Simulation summary

Ti₂V₃C₄ (space group C2/m), Alᵢ | r2SCAN | M_tot(host cell + one Al atom) − M_tot(host cell): 0.00 μB